Calculated properties

Crystal	Method	Result
Mo0.75W0.25Te2 on WSSe	r2SCAN+rVV10 with HSE06 band edges	conduction-band offset (Mo₀.₇₅W₀.₂₅Te₂ minus WSSe) -0.361 eV
zirconium triselenide/WTeS heterobilayer	r2SCAN+rVV10 with HSE06 band edges	conduction-band offset (ZrSe₃ minus WTeS) -0.170 eV